Within DFT (r2SCAN), a disordered solid solution of CuInxSc1−xO2 (x = 0.633) in R-3m is found to have a mixing energy of 13.9 meV atom⁻¹, an enthalpic interaction parameter of 0.239 eV per shared site, a ρ of 5.75 g/cm3 and a volume expansion relative to Vegard's rule of 0.2 %. Within DFT (r2SCAN), a disordered solid solution of Gd2Ti1.25Sn0.75O7 in Fd-3m is found to have a mixing energy of 4.8 meV atom⁻¹, an enthalpic interaction parameter of 0.114 eV per shared site, a net spin magnetic moment per atom of 0.00 μB/atom, a ρ of 7.01 g/cm3 and a volume expansion relative to Vegard's rule of 0.1 %. A disordered solid solution of VAl0.75Pt2.25 in I4/mmm was studied in DFT (r2SCAN), where its mixing energy equals -190.4 meV atom⁻¹, its enthalpic interaction parameter equals -1.354 eV per shared site, its net spin magnetic moment per atom equals 0.00 μB/atom, its ρ equals 14.35 g/cm3 and its volume expansion relative to Vegard's rule equals 0.6 %. A disordered solid solution of As2S1.875Se1.125 in P21/c was studied in r²SCAN+rVV10, where its mixing energy equals 3.5 meV atom⁻¹, its enthalpic interaction parameter equals 0.025 eV per shared site, its ρ equals 4.02 g/cm3 and its volume expansion relative to Vegard's rule equals 0.4 %. Within DFT (r2SCAN), a disordered solid solution of Cu3V0.5P1.5O8 in P-1 is found to have a mixing energy of 4.4 meV atom⁻¹, an enthalpic interaction parameter of 0.153 eV per shared site, a net spin magnetic moment per atom of 0.00 μB/atom, a ρ of 4.46 g/cm3 and a volume expansion relative to Vegard's rule of -0.1 %. Within DFT (r2SCAN), a random alloy of Fe0.5Al0.5Pt3 in Pm-3m is found to have a mixing energy of 0.7 meV atom⁻¹, an enthalpic interaction parameter of 0.012 eV per shared site, a net spin magnetic moment per atom of 0.00 μB/atom, a ρ of 17.71 g/cm3 and a volume expansion relative to Vegard's rule of 0.1 %. Within DFT (r2SCAN), a disordered solid solution of Ba2V1.5As0.5O7 in P-1 is found to have a mixing energy of -1.3 meV atom⁻¹, an enthalpic interaction parameter of -0.039 eV per shared site, a ρ of 4.59 g/cm3 and a volume expansion relative to Vegard's rule of 0.0 %. A disordered solid solution of Au1−xFex (x = 0.75) in Im-3m was studied in DFT (r2SCAN), where its mixing energy equals 87.1 meV atom⁻¹, its enthalpic interaction parameter equals 0.465 eV per shared site, its net spin magnetic moment per atom equals 2.15 μB/atom, its ρ equals 11.24 g/cm3 and its volume expansion relative to Vegard's rule equals 2.8 %. Within DFT (r2SCAN), a disordered solid solution of YxLa1−xB4 (x = 0.5) in P4/mbm is found to have a mixing energy of 8.0 meV atom⁻¹, an enthalpic interaction parameter of 0.160 eV per shared site, a ρ of 4.88 g/cm3 and a volume expansion relative to Vegard's rule of 0.2 %. Within r²SCAN+rVV10, a disordered solid solution of SnxMn1−xS (x = 0.875) in Pnma (remark: The cell didn't keep the structure that is given, since its atoms moved up to 1.0 Å from their sites and its layers have bonded to each other (one Mn-S contact between them has closed from 3.42 to 2.52 Å), so its values are those of a distorted form) is found to have a mixing energy of 52.3 meV atom⁻¹, an enthalpic interaction parameter of 0.957 eV per shared site and a ρ of 4.95 g/cm3. Within r²SCAN+rVV10, a disordered solid solution of WxCr1−xTe2 (x = 0.625) in P63/mmc is found to have a mixing energy of 30.0 meV atom⁻¹, an enthalpic interaction parameter of 0.384 eV per shared site, a net spin magnetic moment per atom of 0.00 μB/atom, a ρ of 8.32 g/cm3 and a volume expansion relative to Vegard's rule of 0.1 %. A random alloy of CdTe0.629Se0.371 in F-43m was studied in r²SCAN+rVV10, where its mixing energy equals 9.1 meV atom⁻¹, its enthalpic interaction parameter equals 0.078 eV per shared site, its ρ equals 5.73 g/cm3 and its volume expansion relative to Vegard's rule equals -0.2 %.